Simulation summary

formula	symmetry	method	result
Ti6AgAu	Pm-3	LAK	volume of the conventional unit cell (8 atoms) 138.2 Å³
monoclinic TiTa2C2	C2/c	DFT-r2SCAN	volume of the conventional unit cell 253.4 Å³; number of formula units Z 4
Pt3Zn3Ga2	Pm	DFT-PBE	volume of the conventional unit cell (8 atoms) 121.7 Å³; volume per atom 15.21 Å³
orthorhombic PbSn2MgTe4	Pmm2	PET-OMAD-S (machine-learned potential)	volume of the conventional unit cell 244.1 Å³; number of formula units Z 1; volume per atom 30.51 Å³
Cr2Ni2C	R-3m	DFT-PBEsol	volume of the conventional unit cell (hexagonal axes, Z = 3) 149.4 Å³
rhombohedral Al8P4SbAs3	R3m	PET-MAD-S 1.6 (machine-learned potential)	volume of the conventional unit cell (hexagonal axes) 1079 Å³; number of atoms in the cell 48
cubic Ta6AgAu	Pm-3	DFT-PBEsol	volume of the conventional unit cell (Z = 1) 138.9 Å³; volume per atom 17.37 Å³
cubic Ba2ErPO6	Fm-3m	DFT-PBEsol	volume of the conventional unit cell 505.4 Å³; number of formula units Z 4
monoclinic ZrTiGeSi3	C2	DFT-r2SCAN	volume of the conventional unit cell 189.3 Å³; number of formula units Z 2; volume per atom 15.78 Å³
cubic Ni7Ge	Fm-3m	DFT-PBEsol	volume of the conventional unit cell 341.4 Å³; number of atoms in the cell 32
Cu2O	Pn-3m	PET-OMAD-S (machine-learned potential)	volume of the conventional unit cell 75.41 Å³; number of atoms in the cell 6
hcp Pd	P63/mmc	rev-vdW-DF2	volume of the conventional unit cell 30.45 Å³; number of atoms in the cell 2; volume per atom 15.23 Å³
monoclinic Sb4Se3SI4	Pm	PBE+D3(BJ)	volume of the conventional unit cell 363.1 Å³; number of formula units Z 1; volume per atom 30.26 Å³
cubic lithium arsenide	Fm-3m	PET-OMat-S+D3(BJ) (machine-learned potential)	volume of the conventional unit cell 208.8 Å³; number of atoms in the cell 16; volume per atom 13.05 Å³
trigonal RbCrVCl6	P-31m	DFT-r2SCAN	volume of the conventional unit cell (18 atoms) 509.8 Å³; volume per atom 28.32 Å³
orthorhombic ordered Ge0.5Si0.5O2	Cmmm	rigid-ion Morse (force field)	volume of the conventional unit cell 106.4 Å³; number of atoms in the cell 12